Computed values

According to r²SCAN with HSE06 band edges, silicon-site aluminum (AlSi) in YSi3N5 in P212121 (site 4a at 0.04 0.96 0.04) (remark: further charges may be stable) has a (0/-) CTL above the VBM of 0.98 eV and a (0/-) CTL below the CBM of 4.16 eV. According to LDA, La5Ag2Sb in I4/mcm (compare: mixture) has a LDA equilibrium volume of 28.05 Å³ per atom, an E_f (LDA) of -0.426 eV atom⁻¹ and a largest atomic magnetic moment in the local density approximation of 0.00 μ_B.